DFT results

Within PBE, K4NaCl5 [R-3m] is found to have a unit cell volume (hexagonal axes) of 913.2 Å³, a number of atoms in the cell of 30 and a volume per atom of 30.44 Å³. Mg1 Rh2 Ta1 [P4/mmm] was studied in r2SCAN, where its unit-cell volume (4 atoms) equals 62.40 Å³. Within SevenNet-0+D3(BJ) (machine-learned potential), Al1 As3 Ga1 In2 N1 [Cm] is found to have a unit cell volume of 347.4 Å³ and a number of atoms in the cell of 16. Within r²SCAN+rVV10, Ag2AuCl4 [Cmmm] is found to have a cell volume V (Z = 4) of 634.2 Å³. Within PBEsol, B2 Fe2 Ho1 [I4/mmm] is found to have a cell volume V (Z = 2) of 116.1 Å³. Within r²SCAN+U, Ag2CuFeO4 [C2/m] is found to have a volume of the unit cell (Z = 2) of 199.0 Å³. H1 Se1 Tl1 [Pm] was studied in rev-vdW-DF2, where its volume of the unit cell equals 70.97 Å³ and its number of formula units Z equals 1. C1 Ca6 P2 Te1 [P4/mmm] was studied in MACE-MPA-0 (machine-learned potential), where its volume of the conventional unit cell equals 301.1 Å³ and its number of formula units Z equals 1. BiF3 [Cmcm] was studied in r2SCAN, where its volume of the unit cell (16 atoms) equals 220.6 Å³ and its volume per atom equals 13.79 Å³. Within r2SCAN, Mg6 S1 Se5 [Cm] is found to have a unit cell volume of 613.3 Å³ and a number of atoms in the cell of 24. Within PET-OMAD-S (machine-learned potential), ZnInAsTe [R3m] is found to have a volume of the conventional unit cell (hexagonal axes, 12 atoms) of 338.4 Å³. Within LDA, chalcostibite CuSbS2 [Pnma] is found to have a cell volume of 311.5 Å³ and a number of atoms in the cell of 16.